First-principles data

crystal  symmetry  method  result
cubic perovskite cesium zinc trifluoride  -  PBEsol+U  cell volume 72.12 Å³; number of atoms in the cell 5; volume per atom 14.42 Å³
Nb3Te2  I4/mmm, #139  r2SCAN+D4  unit cell volume 227.9 Å³; number of atoms in the cell 10
Mg3ZrCu8  P3m1, #156  r2SCAN  conventional cell volume 169.6 Å³; number of atoms in the cell 12
Li2PbGa  P4/mmm, #123  PET-OMAD-S (machine-learned potential)  volume of the conventional unit cell 74.00 Å³; number of atoms in the cell 4
HfZrTi2O8  C222, #21  vdW-DF  unit cell volume 321.6 Å³; number of formula units Z 2; volume per atom 13.40 Å³
RbAlSe2  Ama2, #40  PET-MAD-S 1.6 (machine-learned potential)  conventional cell volume 575.5 Å³; number of atoms in the cell 16
K2AuPCl6  Fm-3m, #225  r2SCAN  unit cell volume (40 atoms) 1027 Å³
Cu5O4  P4/mbm, #127  r2SCAN+U  unit-cell volume (Z = 2) 198.7 Å³; volume per atom 11.04 Å³
InSbO2  R-3m  PET-OMAD-S (machine-learned potential)  volume of the conventional unit cell (hexagonal axes) 199.4 Å³; number of atoms in the cell 12
zinc-blende gallium arsenide  F-43m, #216  r2SCAN  unit cell volume 181.9 Å³; number of atoms in the cell 8; volume per atom 22.74 Å³
Ag7Au2Cu6  R3  EAM (force field)  cell volume V (hexagonal axes) 749.7 Å³; number of formula units Z 3
Mg4Zn3  I4/mmm  r2SCAN  unit cell volume (Z = 2) 258.0 Å³
ZrVC2  P4/mmm  r2SCAN  volume of the unit cell 44.38 Å³; number of formula units Z 1
ZnAl2SiN4  I-42m, #121  r2SCAN-L  cell volume V (16 atoms) 165.3 Å³; volume per atom 10.33 Å³
ordered TaGe0.5Si1.5  P4/nmm, #129  PET-OMAD-S (machine-learned potential)  unit cell volume 177.4 Å³; number of atoms in the cell 12
Zr6RuRh  I4/mmm, #139  MS-PBEl  conventional cell volume 322.1 Å³; number of formula units Z 2